Simulation summary

SrPtAs (space group P-6m2), (11-20) surface, 4.3 Å film by HSEsol (remark: doubtful: it includes the strain energy of another functional's geometry) → surface formation energy 0.90 J m-2
Mg2InSbO6 (space group R3, no. 146), +2% axial strain in the [0001] direction by HSE06+BSE → R(589 nm) 11.27 %, refractive index at 589 nm 2.010
C12H10Br2FeN2O6 (space group P21/c, no. 14) by r²SCAN+rVV10 → C46 7.5 GPa
PbThO4 (space group P21) by HSE06+D3 → formation energy -2.40 eV per atom
indium vanadate (010) [Cmcm] deposited on yttrium oxyfluoride (01-12) [R-3m], coincidence cell 2 by r²SCAN+rVV10 → W_sep 0.980 J m-2, shortest interatomic distance across the interface 1.86 angstrom, interface dipole potential 1.25 eV
CsGdMnS3 (space group Cmcm) by r²SCAN+rVV10 → atomic volume 27.7 A^3/atom
PS5Cl (space group P1) by r²SCAN+rVV10 → mean atoms-in-molecules (AIM) basin volume for P 10.0 Å3, mean atoms-in-molecules (AIM) basin volume for S 28.0 Å3, mean atoms-in-molecules (AIM) basin volume for Cl 30.2 Å3
NbV3Cr4Al4 (space group P-3m1) by r²SCAN+DMFT at 600 K with a fixed double counting → magnetic-ion PDOS normalized to the total DOS at the poorer DMFT gap edge (0 when the gap is absent or determined by a wide band) 0.00 %
Y2NiSnSe6 (space group P21/m) by r²SCAN+rVV10 → theoretical density 6.09 g/cm^3, formation energy ΔEcp relative to the most competing phases 84 meV/atom, E_coh 4.55 eV per atom
beta-trisilicon tetranitride (space group P63/m, no. 176), (V_N–H_i) defect complex by PBE0 (remark: the host may rearrange around v_N–H_i(0)) → transition level (0/2+) above Ev 2.03 eV, transition level (2-/0) above Ev 4.53 eV
KLiPtCl6 (space group P312, no. 149) by r²SCAN+rVV10 → ΔE(VB1–VB2) 0.03 eV
Y5Mo2O12 (space group C2/m, no. 12) by r2SCAN meta-GGA (remark: the magnetic order is undecided) → net magnetization 0.05 Bohr magnetons per atom
BaPdO3 (space group P63cm), at 300 K by r2SCAN meta-GGA → isotope-pure lattice thermal conductivity (LTC) 11 W/(m·K), ρc_v 2.19 MJ/(m³ K), heat-capacity-weighted phonon–phonon linewidth in per cent of frequency 1.4, force from third-order IFCs as % of that from second-order IFCs at classical thermal displacements 15
K2Ag4S3 (space group C2/m) by r2SCAN meta-GGA → E_above_hull 0.0 meV/atom, E_coh 3.06 eV per atom, theoretical density 4.88 g/cm^3
La2PdCdSb2O2 (space group P-4m2) by PBEsol+DMFT → largest paramagnetic-state d-shell local moment at long times 0.017 Bohr magnetons, largest unscreened (instantaneous) d-shell local moment 0.641 Bohr magnetons, m*/m_band 1.012
C13H10Cl2N2O (space group P-1, no. 2) by r²SCAN+rVV10 → mean atoms-in-molecules (AIM) basin volume for C 9.2 Å3, mean atoms-in-molecules (AIM) basin volume for H 6.0 Å3, mean atoms-in-molecules (AIM) basin volume for O 17.6 Å3, mean atoms-in-molecules (AIM) basin volume for N 18.1 Å3, mean atoms-in-molecules (AIM) basin volume for Cl 29.7 Å3
RaSbO2I (space group Cmcm), (150) surface by r²SCAN+rVV10 → surface formation energy 0.42 J m-2
Cs2Au2SeS (space group Amm2) by r²SCAN+rVV10 shifted to the HSE06 gap → zero-frequency electronic refractive index 2.17, ε_inf 4.69, refractive index at 589 nm 2.28, zero-frequency electronic birefringence Δn(0) 0.357, birefringence Δn at 589 nm 0.435, Abbe value 13
LuAg2 (space group I4/mmm) by r2SCAN meta-GGA → atomic volume 20.1 A^3/atom
ZrTiTe4 (space group P2/m) by r²SCAN+rVV10 → band center ε_5p − EF of occupied Te states -2.76 eV
C49O(10-11) surface (space group R3m, no. 160) by r2SCAN meta-GGA (remark: may be polar) → surface formation energy 3.76 J m-2
NaLa2GaS5 (space group Cmc21) by r2SCAN meta-GGA → calculated VBM–CBM gap 1.66 eV
Li2Mn3GaO8 (space group C2/m, no. 12) by r²SCAN+U → E_above_hull 5 meV/atom, theoretical density 4.47 g/cm^3
Ti2RuO (space group P4/nmm, no. 129) by r2SCAN meta-GGA → max. atomic moment 0.38 Bohr magnetons, magnetization 0.00 T, magnitude of the spin polarization at the Fermi level 0.00 %
Sc2MgZrO (space group P4/mmm) by r2SCAN meta-GGA → nearest-neighbour Sc–O distance 2.22 angstrom, nearest-neighbour Zr–O distance 2.28 angstrom, nearest-neighbour Mg–Zr distance 3.14 angstrom
ZrReSi (space group P4122, no. 91) by r2SCAN meta-GGA → net magnetization 0.00 Bohr magnetons per atom
Pb4SSe2Te (space group P2/m) by r2SCAN meta-GGA → atomic volume 30.1 A^3/atom
ZrTi4Zn (space group P4/mmm, no. 123) by r2SCAN meta-GGA → interband contribution to ε2 at 3 eV 15, interband contribution to ε2 at 5 eV 6.7
C6H6CdN4O4 (space group P-1, no. 2) by r²SCAN+rVV10 → formation energy -0.32 eV per atom
CsRbZrO3 (space group C2/c, no. 15) by r²SCAN shifted to the HSE06 gap → optical absorption edge at 1 μm⁻¹ (direct transitions only) 5.54 eV, calculated absorption threshold measured from the band-gap energy 0.60 eV, optical absorption edge at 10 μm⁻¹ (direct transitions only) 6.22 eV, absorption coefficient at 589 nm from direct transitions 0.00 per μm, ideal solar cell efficiency for a 0.5 μm thick absorber with direct absorption only 0.0 %
V4GaGeN2 (space group P-6m2, no. 187) by r2SCAN meta-GGA → Fermi-level DOS projected onto V 3d orbitals (per eV per V atom) 0.86, Fermi-level DOS projected onto Ga 4s orbitals (per eV per Ga atom) 0.025, Fermi-level DOS projected onto Ga 4p orbitals (per eV per Ga atom) 0.14, Fermi-level DOS projected onto Ge 4s orbitals (per eV per Ge atom) 0.022, Fermi-level DOS projected onto Ge 4p orbitals (per eV per Ge atom) 0.16, Fermi-level DOS projected onto N 2p orbitals (per eV per N atom) 0.074
Sc8C3As2 (space group C2/m) by r2SCAN meta-GGA → DOS at EF 0.59 per eV per atom